* Sr2Rh4SnBi3 intermetallic (No. 115): DFT-r2SCAN computed band gap Eg 0.0 eV
* C4H32N2O20P4Zn (No. 2): r²SCAN with spin–orbit coupling SOC-induced valence-band spin splitting 0.00 meV, coefficient α of the SOC-induced valence-band spin splitting 0.00 eV Å, CB spin splitting 0.00 meV, conduction band spin splitting parameter αc 0.00 eV Å
* CaS2O7 (No. 2): DFT-r2SCAN C44 15.9 GPa, C55 25.4 GPa, C66 11.1 GPa, C14 -4.0 GPa, C15 2.3 GPa, C16 -7.9 GPa
* Ti3Zr3VBi2 (P-62m): PET-OMat-S (machine-learned potential) minimum optical phonon frequency ω_min at the Γ point (imaginary modes negative) 78.19 cm-1